Q: What does r2SCAN give for Mg4Ag3Sn [#229]?
A: The unit cell volume is 307.7 Å³, the number of atoms in the cell is 16 and the volume per atom is 19.23 Å³.

Q: What does SevenNet-l3i5 (machine-learned potential) give for ZrVGe2 [#123]?
A: The unit cell volume is 75.75 Å³ and the number of atoms in the cell is 4.

Task: estimate the r2SCAN result for CaSc2Se4 [Fd-3m].
Answer: unit cell volume (Z = 8) 1533 Å³

Q: What does LDA give for YPd3P [#107]?
A: The unit cell volume (Z = 2) is 164.3 Å³.

Task: estimate the r2SCAN result for LaThNi2 [P21/m].
Answer: unit cell volume (8 atoms) 177.6 Å³

Q: What does PBEsol give for ZnPbF6 [#148]?
A: The unit cell volume (hexagonal axes, 24 atoms) is 343.2 Å³.

Q: What does r2SCAN give for SrLaC4 [#123]?
A: The unit cell volume (6 atoms) is 106.7 Å³.

Q: What does r2SCAN give for Cs2Hg3C22 [#10]?
A: The unit cell volume is 383.4 Å³ and the number of formula units Z is 1.

Task: estimate the rev-vdW-DF2 result for InPbPSe [P3m1].
Answer: unit cell volume (Z = 1) 118.4 Å³

Q: What does PBEsol+D3 give for Al2NP [#31]?
A: The unit cell volume (8 atoms) is 116.6 Å³.

Q: What does PET-OMAD-S (machine-learned potential) give for CdZn5S3Se3 [#8]?
A: The unit cell volume is 519.0 Å³ and the number of formula units Z is 2.

Q: What does SCAN+rVV10 give for CsNa2AsSe4 [#121]?
A: The unit cell volume (16 atoms) is 501.0 Å³.